- tetragonal HgAgPd2 (I4/mmm, #139): DFT (PBEsol) unit cell volume 129.6 Å³, number of atoms in the cell 8
- rock-salt CdS (Fm-3m, #225): HSE06+D3 unit cell volume 155.3 Å³, number of atoms in the cell 8
- rock-salt SrTe (Fm-3m, #225): r2SCANh unit cell volume 301.6 Å³, number of atoms in the cell 8, volume per atom 37.70 Å³
- monoclinic Ti5N6 (C2/m, #12): DFT (r2SCAN) unit cell volume (Z = 2) 222.2 Å³
- tetragonal ZnCu2O4 (I4_1/amd, #141): DFT (r2SCAN) unit cell volume (28 atoms) 305.8 Å³
- alpha-HfNBr: vdW-DF2 unit cell volume (6 atoms) 136.0 Å³
- hexagonal NpI3 (P6_3/m, #176): DFT (PBEsol) (remark: not the ground state) unit cell volume 286.6 Å³, number of formula units Z 2
- trigonal PbGe3Si8 (P3m1, #156): DFT-LDA unit cell volume (12 atoms) 255.1 Å³
- orthorhombic NiScSi (Imma, #74): hybrid DFT (HSE06) unit cell volume (Z = 4) 168.0 Å³
- hexagonal Al6MoNb (P-6m2, #187): DFT (PBE) unit cell volume (8 atoms) 125.4 Å³, volume per atom 15.68 Å³
- L21 InNi2U: DFT (PBEsol) unit cell volume 259.7 Å³, number of formula units Z 4
- rhombohedral Ga4Ba3O9 (R-3m, #166): r2SCAN+rVV10 unit cell volume (hexagonal axes, 48 atoms) 604.4 Å³
- orthorhombic FeTaP (Pnma, #62): DFT (r2SCAN) unit cell volume 148.9 Å³, number of atoms in the cell 12
- NaIrS2 (P-3m1): PET-MAD-S 1.6+D3(BJ) (machine-learned potential) unit cell volume 70.13 Å³, number of atoms in the cell 4
- monoclinic ZrHf3Se6Te2 (Cm, #8): r2SCAN+D3(BJ) unit cell volume (24 atoms) 646.0 Å³
- orthorhombic AlGa3P2Sb2 (Pmm2, #25): SevenNet-0 (machine-learned potential) unit cell volume (8 atoms) 198.6 Å³